Computed values

| compound | symmetry | system | functional | remark | result |
|---|---|---|---|---|---|
| cubic N4 Si1 Ta3 | No. 221 | 2p core orbital of silicon, reference: silicon, in space group 227 | r2SCAN meta-GGA | - | EB referred to the Fermi level 101.11 eV; BE shift 2.32 eV; initial-state CLS 2.24 eV; core-hole screening contribution to the binding energy shift 0.08 eV |
| trigonal Ba3 Ge6 N2 O12 | No. 147 | electron transport | r2SCAN + spin-orbit coupling | - | S (600 K, doping 1e+18 cm⁻³) -471 μV/K; S (600 K, doping 1e+19 cm⁻³) -276 μV/K; S (600 K, doping 1e+20 cm⁻³) -108 μV/K |
| Y2MnCrO6 | P21/c | - | r2SCAN+U and HSE06 | - | electronic contribution to the dielectric constant 4.76; ionic part of the relative permittivity 12.8; RI 2.18; birefringence 0.066; optical reflectivity at photon energies below Eg 0.138; electronic polarizability volume 14.7 Å³ per formula unit |
| monoclinic Ag4 Rb2 S3 | No. 12 | F-for-S substitution (FS), site 4i at 0.36 0 0.46, in the growth that favours it most | r2SCAN with HSE06 band edges | further charges may be stable | ΔEf(q = +1) with the Fermi energy at the VBM 0.64 eV; ΔEf(q = -1) with the Fermi energy at the VBM 2.30 eV |